tetragonal NaS₂ (space group I4̄2d) (for T = 300 K) was studied in r2SCAN meta-GGA, where its lattice component of thermal conductivity (κ_l) equals 0.63 W/m-K, its lattice thermal conductivity κ_l in the absence of isotopic disorder equals 0.63 W/m-K, its lattice thermal conductivity at a grain size of 100 nm equals 0.58 W/m-K, its lattice thermal diffusivity α_L equals 0.38 mm²/s, its C_V/V equals 1.67 MJ/(m³ K) and its anharmonic phonon line width in % of frequency (heat-capacity-weighted average) equals 7.1.

rhombohedral C₂GeSi₄ (space group R3m) was studied in PET-OMAD-S (machine-learned potential), where its E_f equals 0.28 eV atom⁻¹.

Within r2SCAN meta-GGA, La2O2(SeO3) (space group Pc) is found to have a strongest infrared line wavenumber of 693 cm^-1, a band strength A of the most intense IR absorption of 596 km/mol, a total intensity of the IR-active modes of 6090 km/mol and a highest polar LO phonon frequency of 828 cm^-1.

Within HSE06 hybrid DFT, orthorhombic CaNb₂O₄ (space group Pbcm) is found to have a theoretical minimum vertical gap between the valence and conduction bands of 2.38 eV.

trigonal I₈In₂LiRb (space group P3̄) was studied in r2SCAN+rVV10, where its average volume per atom equals 40.9 A^3/atom.

Ti6ZnIn (space group P4/mmm) was studied in r2SCAN meta-GGA, where its L* value equals 79, its redness (a*) equals 3, its CIELAB b* equals 4 and its colour coordinate C* (CIELAB) equals 5.

Within r2SCAN meta-GGA, tetragonal FeLa₂N₃PTi (space group P4/nmm) is found to have a net magnetization of 0.00 μ_B/atom.

orthorhombic CaCl₄K₂ (space group Pbam) was studied in r2SCAN+rVV10, where its K 3p PDOS per atom integrated over occupied states equals 6.0, its occupied K 3p band centre relative to the VBM equals -10.90 eV, its Cl 3p PDOS per atom integrated over occupied states equals 5.8 and its occupied Cl 3p band centre relative to the VBM equals -0.84 eV.

Within MACE-MPA-0 (machine-learned potential), Cd4ZnO5 (space group R3m) (at 4 GPa) is found to have an average volume per atom of 15.4 A^3/atom.

A Rh atom occupying a Si lattice site in sinoite (N₂OSi₂) (growth conditions most conducive to defect formation) was studied in r2SCAN with HSE06 band edges, where its energy of defect formation with the Fermi level at the gap centre equals 6.34 eV.

monoclinic Au₂CoF₈ (space group P2₁/c) was studied in HSE06 hybrid DFT, where its theoretical band gap E_g equals 2.89 eV.

monoclinic Ca₁₁Sb₁₂Zn₆ (space group C2/m) was studied in r2SCAN+rVV10, where its Zn 3d PDOS per atom integrated over occupied states equals 10, its occupied Zn 3d band centre relative to the VBM equals -7.72 eV, its Sb 5s PDOS per atom integrated over occupied states equals 1.8, its occupied Sb 5s band centre relative to the VBM equals -9.38 eV, its Sb 5p PDOS per atom integrated over occupied states equals 4.7 and its occupied Sb 5p band centre relative to the VBM equals -2.41 eV.

The (11-20) surface of La2LuScO6 (space group P3m1) (7.4 Å film) was studied in HSE06 hybrid DFT, where its theoretical smallest valence-to-conduction band gap at the same k-point equals 4.047 eV.

monoclinic Ge₅Te₆ (001) (space group C2/m) was studied in r2SCAN meta-GGA, where its γ_surf equals 0.10 J/m^2.

Within r2SCAN+rVV10, triclinic In₁₇ReSe₂₇ (space group P1) is found to have an average volume per atom of 26.2 A^3/atom.

triclinic AsNaNpO₆ (space group P1̄) was studied in r2SCAN meta-GGA, where its E_f equals -2.30 eV atom⁻¹.

Within r2SCAN meta-GGA, tetragonal NiPRu (space group P4/nmm) is found to have a ρλ figure of merit along the worst transport axis of 13.5 ×10⁻¹⁶ Ω m².

Ca2CrRhO6 (space group P21/c) was studied in r2SCAN+U, where its average volume per atom equals 10.9 A^3/atom.

Within GGA-PBEsol, tetragonal Ba₂Se₃ (space group I4₁md) is found to have an E_f of -1.63 eV atom⁻¹.

Within r2SCAN meta-GGA, HfZrCr4 (space group F222) is found to have a mean Bader effective charge Q_B of Hf of 1.07 e, a mean Bader effective charge Q_B of Zr of 1.19 e and a mean Bader effective charge Q_B of Cr of -0.56 e.

Within r2SCAN meta-GGA, the 119Sn Mössbauer parameters of hexagonal BSnTa₂ (space group P6₃/mmc) is found to have an isomer shift at Sn nuclei (CaSnO₃ or SnO₂ standard) of 1.86 mm/s, a Mössbauer quadrupole splitting of tin of 2.02 mm/s, a V_zz(Sn) of -24.3 ×10²¹ V/m² and an asymmetry parameter of the electric field gradient at Sn of 0.00.

Within r2SCAN shifted to the HSE06 gap, monoclinic ClF₆Rb₂Sb (space group C2/m) is found to have a refractive index in the long-wavelength limit of 1.43, a high-frequency relative permittivity of 2.04, a n(589 nm) of 1.44, a long-wavelength birefringence of 0.018, a double refraction for 589 nm light of 0.017 and a ν_d of 50.

Within HSE06 hybrid DFT, the (112) surface of GaAlSb2 (space group P-4m2) (ending in GaAlSb2 over GaAlSb2, from the bulk band edges) is found to have an E_vac − E_CBM of 3.91 eV.

CrAl (space group P4/nmm) was studied in r2SCAN meta-GGA, where its largest magnetic moment from the spin density integrated over an atomic sphere equals 2.14 μB.

Within r2SCAN meta-GGA, tetragonal BaHLiS (space group P4/nmm) is found to have an average volume per atom of 21.3 A^3/atom.

Within r2SCAN meta-GGA, tetragonal Ge₇InTi₄ (space group I4̄m2) is found to have a mean Bader effective charge Q_B of Ti of 1.28 e, a mean Bader effective charge Q_B of In of 0.04 e and a mean Bader effective charge Q_B of Ge of -0.74 e.

Within HSE06 hybrid DFT, O₄SiZn₂ phase II is found to have a net magnetization of 0.00 μ_B/atom.

hexagonal Co₃Ga₂Y (space group P6/mmm) was studied in r2SCAN meta-GGA, where its dω_max/dP equals 4.1 cm-1/GPa, its Grüneisen constant of the highest-frequency vibration equals 1.84, its minimum mode Grüneisen parameter for frequencies at or above 50 cm-1 equals 1.1 and its bulk modulus equals 130 GPa.

KCu3Se2 (space group C2/m) was studied in r2SCAN meta-GGA, where its NN Cu–Se separation equals 2.38 angstrom and its NN K–Se separation equals 3.32 angstrom.

Within r2SCAN+rVV10, YbUPo4 (space group Imm2) is found to have a net magnetization of 0.00 μ_B/atom.

Within r2SCAN+rVV10, monoclinic GeTe₄Zr₄ (space group C2/m) is found to have a C44 of 34.3 GPa, a C55 of 42.0 GPa, a C66 of 52.8 GPa, a C15 of -2.1 GPa, a C25 of -14.0 GPa and a C35 of 21.6 GPa.

Within r2SCAN0, monoclinic BiGaGe₂Te₅ (space group Cm) (in the unit cell of Ge₂BiSbTe₅) is found to have a theoretical smallest valence-to-conduction band gap at the same k-point of 1.564 eV.